DFT results

We ran r2SCAN on NbCoSi2 (Pbam) (elements: metals) and found that its energy cost of the most favourable interchange of two atoms of different species is 2.13 eV.
When KZnAs (P63/mmc) (elements: metals) is calculated with r2SCAN, the energy cost of the most favourable interchange of two atoms of different species is 2.71 eV.
We ran r²SCAN+rVV10 on Zr2N2Po (P-3m1) (remark: another defect is cheaper) and found that its energy cost of the most favourable interchange of two atoms of different species is 9.54 eV.
We ran HSE06 on SrYCuS3 (Cmcm) and found that its energy cost of the most favourable interchange of two atoms of different species is 1.52 eV.
When Tb2MgGa2 (P4/mbm) is calculated with r2SCAN, the energy cost of the most favourable interchange of two atoms of different species is 1.08 eV.
We ran r2SCAN on Y7As3Se6 (P-31m) (elements: metals) (remark: another defect is cheaper) and found that its energy cost of the most favourable interchange of two atoms of different species is 11.18 eV.